We ran r²SCAN+rVV10 on rhombohedral CoPtGe<sub>2</sub>Si<sub>2</sub> (R-3m) and found that its unit cell volume (hexagonal axes, Z = 3) is 271.8 Å³.